Calculated properties

InSb₂ (P3̄m1, No. 164) by PBEsol+D3 -> density of states N(E) averaged over approximately E_F ± 0.2 eV 0.534 states/eV per atom, mean carrier speed at the Fermi energy 10.14 10⁵ m/s